First-principles data

* cubic CaSrBaSeO6 (F-43m, #216): r2SCAN elastic constant (C11) 246 GPa, elastic constant (C12) 67.0 GPa, elastic constant (C44) 60.1 GPa
* Cu2MgSiS4 (Pmn21), Si on Mg's site, in the growth that favours it most: r²SCAN with HSE06 band edges (remark: further charges may be stable) formation energy with Fermi level in mid gap 2.56 eV
* trigonal CdS (P3m1, #156): PBEsol calculated smallest direct gap 1.020 eV; vs experiment: CdS (hexagonal, P63mc): band gap 2.42 eV
* YZrCu2Ga2 (P-6m2): HSE06 formation energy -0.54 eV/atom
* cubic AgK2Sb3O9 (Pn-3, #201), N-for-O substitution, 24h position, fractional coordinates 0.04, 0.09, 0.75: r²SCAN with HSE06 band edges zero phonon line (hole capture at charge -1) 1.95 eV
* monoclinic PtGe (C2/m, #12): r2SCAN electrons per atom (filled shells, Pt 5d) 9.0, band centre from the Fermi level (filled shells, Pt 5d) -4.03 eV, electrons per atom (filled shells, Ge 4s) 1.5, band centre from the Fermi level (filled shells, Ge 4s) -9.15 eV, electrons per atom (filled shells, Ge 4p) 2.6, band centre from the Fermi level (filled shells, Ge 4p) -4.38 eV
* Y2MgAu4Si3 (P-4m2): r2SCAN absorption of a small sphere in water (400 to 700 nm) 15 μm²/μm³, absorption of a small sphere in water (700 to 1350 nm) 7.5 μm²/μm³
* orthorhombic SbOF3 (P2_12_12_1, #19): HSE06 calculated least direct gap 4.19 eV, calculated band gap with spin-orbit coupling 4.17 eV, calculated least direct gap with spin-orbit coupling 4.20 eV